At the MACE-MPA-0 (machine-learned potential) level, SrPdBi2O6 (R3) shows a formation energy of -1.42 eV per atom.